{"formula": "cubic H6KMnNa", "sg": "#216", "xc": "SevenNet-0 (machine-learned potential)", "unit cell volume [Å³]": 451.9, "number of atoms in the cell": 36}